First-principles data

We ran r2SCAN meta-GGA on Ca2Cu4GaSn3 (No. 115) and found that its mean Bader basin volume V_Bader of Ca is 14.6 Å^3, its mean Bader basin volume V_Bader of Cu is 18.0 Å^3, its mean Bader basin volume V_Bader of Ga is 20.0 Å^3 and its mean Bader basin volume V_Bader of Sn is 26.3 Å^3.
When SrAg2Ga (P63/mmc) is calculated with r2SCAN meta-GGA, the mean Bader basin volume V_Bader of Sr is 21.4 Å^3, the mean Bader basin volume V_Bader of Ag is 26.0 Å^3 and the mean Bader basin volume V_Bader of Ga is 23.8 Å^3.
When Sn3S4 (No. 12) is calculated with r2SCAN+rVV10, the mean Bader basin volume V_Bader of Sn is 19.3 Å^3 and the mean Bader basin volume V_Bader of S is 27.8 Å^3.
When Ta2RhAu (No. 99) is calculated with r2SCAN meta-GGA, the mean Bader basin volume V_Bader of Ta is 15.1 Å^3, the mean Bader basin volume V_Bader of Rh is 17.2 Å^3 and the mean Bader basin volume V_Bader of Au is 19.5 Å^3.
When Ca3AlBi3 (No. 64) is calculated with r2SCAN+rVV10, the mean Bader basin volume V_Bader of Ca is 16.1 Å^3, the mean Bader basin volume V_Bader of Al is 12.0 Å^3 and the mean Bader basin volume V_Bader of Bi is 54.1 Å^3.
We ran r2SCAN+rVV10 on Ca6Au2NS (No. 14) and found that its mean Bader basin volume V_Bader of Ca is 15.4 Å^3, its mean Bader basin volume V_Bader of Au is 51.1 Å^3, its mean Bader basin volume V_Bader of N is 21.2 Å^3 and its mean Bader basin volume V_Bader of S is 32.0 Å^3.
We ran r2SCAN meta-GGA on Sc6MgBi2 (No. 189) and found that its mean Bader basin volume V_Bader of Sc is 17.4 Å^3, its mean Bader basin volume V_Bader of Mg is 33.4 Å^3 and its mean Bader basin volume V_Bader of Bi is 41.5 Å^3.
When ordered Hf0.5Zr0.5PdCuAl (No. 115) is calculated with r2SCAN meta-GGA, the mean Bader basin volume V_Bader of Hf is 13.2 Å^3, the mean Bader basin volume V_Bader of Zr is 13.4 Å^3, the mean Bader basin volume V_Bader of Pd is 22.4 Å^3, the mean Bader basin volume V_Bader of Cu is 16.2 Å^3 and the mean Bader basin volume V_Bader of Al is 10.7 Å^3.
When Y5Sb2P (Pnma) is calculated with r2SCAN+rVV10, the mean Bader basin volume V_Bader of Y is 19.2 Å^3, the mean Bader basin volume V_Bader of Sb is 40.5 Å^3 and the mean Bader basin volume V_Bader of P is 32.4 Å^3.
When Y2Pt2BiSb (No. 6) is calculated with r2SCAN meta-GGA, the mean Bader basin volume V_Bader of Y is 15.7 Å^3, the mean Bader basin volume V_Bader of Pt is 27.6 Å^3, the mean Bader basin volume V_Bader of Bi is 30.9 Å^3 and the mean Bader basin volume V_Bader of Sb is 29.1 Å^3.
We ran r2SCAN meta-GGA on Cs2HgB9Se9 (No. 2) and found that its mean Bader basin volume V_Bader of Cs is 41.4 Å^3, its mean Bader basin volume V_Bader of Hg is 30.1 Å^3, its mean Bader basin volume V_Bader of B is 7.4 Å^3 and its mean Bader basin volume V_Bader of Se is 37.5 Å^3.
When NaAgInF6 (No. 102) is calculated with r2SCAN meta-GGA, the mean Bader basin volume V_Bader of Na is 8.0 Å^3, the mean Bader basin volume V_Bader of Ag is 15.5 Å^3, the mean Bader basin volume V_Bader of In is 11.4 Å^3 and the mean Bader basin volume V_Bader of F is 15.6 Å^3.
We ran r2SCAN meta-GGA on Ca2Pd3Al4Si (P-4m2) and found that its mean Bader basin volume V_Bader of Ca is 13.9 Å^3, its mean Bader basin volume V_Bader of Pd is 31.1 Å^3, its mean Bader basin volume V_Bader of Al is 10.0 Å^3 and its mean Bader basin volume V_Bader of Si is 26.2 Å^3.
When Rb2Cu2CrTe4 (No. 12) is calculated with r2SCAN+rVV10, the mean Bader basin volume V_Bader of Rb is 27.8 Å^3, the mean Bader basin volume V_Bader of Cu is 14.9 Å^3, the mean Bader basin volume V_Bader of Cr is 12.5 Å^3 and the mean Bader basin volume V_Bader of Te is 38.5 Å^3.
When MnNi9Ge2 (No. 123) is calculated with r2SCAN meta-GGA, the mean Bader basin volume V_Bader of Mn is 10.0 Å^3, the mean Bader basin volume V_Bader of Ni is 10.9 Å^3 and the mean Bader basin volume V_Bader of Ge is 12.4 Å^3.
We ran r2SCAN+rVV10 on Ag2IF·H2O (P21) and found that its mean Bader basin volume V_Bader of Ag is 19.8 Å^3, its mean Bader basin volume V_Bader of O is 15.9 Å^3, its mean Bader basin volume V_Bader of H is 1.4 Å^3, its mean Bader basin volume V_Bader of I is 36.5 Å^3 and its mean Bader basin volume V_Bader of F is 14.7 Å^3.
When ZrTi2In4 (I4/mmm) is calculated with r2SCAN meta-GGA, the mean Bader basin volume V_Bader of Zr is 18.8 Å^3, the mean Bader basin volume V_Bader of Ti is 13.3 Å^3 and the mean Bader basin volume V_Bader of In is 25.1 Å^3.
When CaPtGaSn (C2/m) is calculated with r2SCAN meta-GGA, the mean Bader basin volume V_Bader of Ca is 13.7 Å^3, the mean Bader basin volume V_Bader of Pt is 26.3 Å^3, the mean Bader basin volume V_Bader of Ga is 18.7 Å^3 and the mean Bader basin volume V_Bader of Sn is 24.7 Å^3.
We ran r2SCAN meta-GGA on YZr5N6 (No. 12) and found that its mean Bader basin volume V_Bader of Y is 12.1 Å^3, its mean Bader basin volume V_Bader of Zr is 11.7 Å^3 and its mean Bader basin volume V_Bader of N is 13.1 Å^3.
We ran r2SCAN+rVV10 on Y6BiP2Te3 (No. 12) and found that its mean Bader basin volume V_Bader of Y is 16.5 Å^3, its mean Bader basin volume V_Bader of Bi is 40.7 Å^3, its mean Bader basin volume V_Bader of P is 32.5 Å^3 and its mean Bader basin volume V_Bader of Te is 40.6 Å^3.
When CaRhIrAl2 (No. 129) is calculated with r2SCAN meta-GGA, the mean Bader basin volume V_Bader of Ca is 13.3 Å^3, the mean Bader basin volume V_Bader of Rh is 25.8 Å^3, the mean Bader basin volume V_Bader of Ir is 36.7 Å^3 and the mean Bader basin volume V_Bader of Al is 7.1 Å^3.
We ran r2SCAN+rVV10 on CuMnIn2Se4 (No. 121) and found that its mean Bader basin volume V_Bader of Cu is 15.9 Å^3, its mean Bader basin volume V_Bader of Mn is 15.8 Å^3, its mean Bader basin volume V_Bader of In is 23.3 Å^3 and its mean Bader basin volume V_Bader of Se is 32.7 Å^3.
We ran r2SCAN meta-GGA on La2YRh4As3 (No. 115) and found that its mean Bader basin volume V_Bader of La is 21.1 Å^3, its mean Bader basin volume V_Bader of Y is 14.8 Å^3, its mean Bader basin volume V_Bader of Rh is 20.1 Å^3 and its mean Bader basin volume V_Bader of As is 19.8 Å^3.
When Y3CuAl3Ge2 (No. 189) is calculated with r2SCAN meta-GGA, the mean Bader basin volume V_Bader of Y is 15.9 Å^3, the mean Bader basin volume V_Bader of Cu is 22.1 Å^3, the mean Bader basin volume V_Bader of Al is 15.8 Å^3 and the mean Bader basin volume V_Bader of Ge is 29.7 Å^3.
We ran r2SCAN meta-GGA on Pd8Ge2Sb (No. 12) and found that its mean Bader basin volume V_Bader of Pd is 16.3 Å^3, its mean Bader basin volume V_Bader of Ge is 12.3 Å^3 and its mean Bader basin volume V_Bader of Sb is 17.9 Å^3.
When AcRhRuO6 (No. 149) is calculated with r2SCAN meta-GGA, the mean Bader basin volume V_Bader of Rh is 11.1 Å^3, the mean Bader basin volume V_Bader of Ac is 22.5 Å^3, the mean Bader basin volume V_Bader of Ru is 9.9 Å^3 and the mean Bader basin volume V_Bader of O is 13.7 Å^3.
We ran r2SCAN meta-GGA on Ga10Si2O19 (No. 36) and found that its mean Bader basin volume V_Bader of Ga is 8.1 Å^3, its mean Bader basin volume V_Bader of Si is 2.9 Å^3 and its mean Bader basin volume V_Bader of O is 14.2 Å^3.
When MnPS (No. 31) is calculated with r2SCAN meta-GGA, the mean Bader basin volume V_Bader of Mn is 10.9 Å^3, the mean Bader basin volume V_Bader of P is 19.8 Å^3 and the mean Bader basin volume V_Bader of S is 21.5 Å^3.
We ran r2SCAN meta-GGA on YNi2Si2 (No. 139) and found that its mean Bader basin volume V_Bader of Y is 14.3 Å^3, its mean Bader basin volume V_Bader of Ni is 14.0 Å^3 and its mean Bader basin volume V_Bader of Si is 15.8 Å^3.
When Zr3Co5B2 (P4/mbm) is calculated with r2SCAN meta-GGA, the mean Bader basin volume V_Bader of Zr is 13.0 Å^3, the mean Bader basin volume V_Bader of Co is 13.6 Å^3 and the mean Bader basin volume V_Bader of B is 8.9 Å^3.
When Sc2Te2S2O13 (No. 2) is calculated with r2SCAN meta-GGA, the mean Bader basin volume V_Bader of Sc is 8.5 Å^3, the mean Bader basin volume V_Bader of Te is 18.2 Å^3, the mean Bader basin volume V_Bader of S is 3.3 Å^3 and the mean Bader basin volume V_Bader of O is 15.0 Å^3.
When Fr3KPo2 (P-4m2) is calculated with r2SCAN+rVV10, the mean Bader basin volume V_Bader of Fr is 49.6 Å^3, the mean Bader basin volume V_Bader of K is 28.1 Å^3 and the mean Bader basin volume V_Bader of Po is 73.6 Å^3.